Calculated properties

Formula; Symmetry; Theory; Result; measured
ZrSn2SiO8; Cmm2; r2SCAN; "lowest optical phonon frequency at Γ (imaginary shown as negative) 109.6 cm⁻¹; αV/3 (300 K) 3.476 ppm/°C; macroscopic Grüneisen parameter at 300 K 0.890; Cp at 300 K 214.4 J/(mol K); entropy at 298.15 K 186.6 J/(mol K)"; -
SnHfO3; R3m, no. 160; r2SCAN; "lowest optical phonon frequency at Γ (imaginary shown as negative) 130.8 cm⁻¹; macroscopic Grüneisen parameter at 300 K 0.464; Cp at 300 K 102.40 J/(mol K); entropy at 298.15 K 123.35 J/(mol K)"; -
La2AsTe; P4/mmm; r2SCAN; "lowest optical phonon frequency at Γ (imaginary shown as negative) 68.14 cm⁻¹; αV/3 (300 K) 11.14 ppm/°C; CTE perpendicular to c at 300 K 11.48 ppm/°C; linear thermal expansion coefficient parallel to the c axis at 300 K 10.47 ppm/°C; macroscopic Grüneisen parameter at 300 K 1.696; Cp at 300 K 100.04 J/(mol K)"; -
ordered In0.4Al0.6As; I-4m2, no. 119; r2SCAN; "lowest optical phonon frequency at Γ (imaginary shown as negative) 52.18 cm⁻¹; αV/3 (300 K) 4.269 ppm/°C; macroscopic Grüneisen parameter at 300 K 0.580; Cp at 300 K 45.54 J/(mol K); entropy at 298.15 K 63.76 J/(mol K)"; -
ordered CaS0.25Se0.75; P4/mmm, no. 123; PET-OMAD-S (machine-learned potential); "lowest optical phonon frequency at Γ (imaginary shown as negative) 61.75 cm⁻¹; αV/3 (300 K) 15.59 ppm/°C; CTE perpendicular to c at 300 K 16.30 ppm/°C; linear thermal expansion coefficient parallel to the c axis at 300 K 14.18 ppm/°C; macroscopic Grüneisen parameter at 300 K 1.510; Cp at 300 K 48.32 J/(mol K)"; -
SrMgGe; Pnma, no. 62; PBEsol; "lowest optical phonon frequency at Γ (imaginary shown as negative) 75.52 cm⁻¹; αV/3 (300 K) 16.55 ppm/°C; macroscopic Grüneisen parameter at 300 K 1.378; Cp at 300 K 72.84 J/(mol K); entropy at 298.15 K 108.69 J/(mol K)"; -
AuPd; Pmmn, no. 59; PET-OMAD-S (machine-learned potential); "lowest optical phonon frequency at Γ (imaginary shown as negative) 78.29 cm⁻¹; αV/3 (300 K) 11.74 ppm/°C; macroscopic Grüneisen parameter at 300 K 2.476; Cp at 300 K 49.56 J/(mol K); entropy at 298.15 K 79.76 J/(mol K)"; -
L21 Rh2CuSn; -; PBEsol; "lowest optical phonon frequency at Γ (imaginary shown as negative) 169.8 cm⁻¹; αV/3 (300 K) 9.725 ppm/°C; macroscopic Grüneisen parameter at 300 K 2.165; Cp at 300 K 97.52 J/(mol K); entropy at 298.15 K 136.00 J/(mol K)"; -
Ba2Sb; Fm-3m; r2SCAN; "lowest optical phonon frequency at Γ (imaginary shown as negative) 78.43 cm⁻¹; αV/3 (300 K) 13.40 ppm/°C; macroscopic Grüneisen parameter at 300 K 1.175; Cp at 300 K 76.56 J/(mol K); entropy at 298.15 K 161.16 J/(mol K)"; -
MgTiO3; C2/m, no. 12; r2SCAN; "lowest optical phonon frequency at Γ (imaginary shown as negative) 112.8 cm⁻¹; αV/3 (300 K) 6.443 ppm/°C; macroscopic Grüneisen parameter at 300 K 0.920; Cp at 300 K 91.40 J/(mol K); entropy at 298.15 K 82.15 J/(mol K)"; "MgTiO3 (R-3): linear thermal expansion coefficient = 9.2 10⁻⁶/K (313 to 673 K, commercial dielectric ceramic grade), heat capacity = 91.5 J/(mol K) (298 K); MgTiO3 (geikielite, rhombohedral, R-3): standard entropy = 17.82 cal/(mol K) (298 K)"
ScInN2; I41/amd; r2SCAN; "lowest optical phonon frequency at Γ (imaginary shown as negative) 146.1 cm⁻¹; αV/3 (300 K) 8.844 ppm/°C; CTE perpendicular to c at 300 K 9.053 ppm/°C; linear thermal expansion coefficient parallel to the c axis at 300 K 8.425 ppm/°C; macroscopic Grüneisen parameter at 300 K 1.907; Cp at 300 K 81.32 J/(mol K)"; -
SrAuO2; C2/m, no. 12; PBEsol; "lowest optical phonon frequency at Γ (imaginary shown as negative) 60.57 cm⁻¹; ε∞ (isotropic average) 6.520; αV/3 (300 K) 9.589 ppm/°C; macroscopic Grüneisen parameter at 300 K 1.157; Cp at 300 K 85.56 J/(mol K); entropy at 298.15 K 113.08 J/(mol K)"; -